Simulation summary

With r2SCAN+rVV10, we obtain for Rb9In5As8 (Ccce) a cell volume of 2946 Å³ and a number of formula units Z of 4.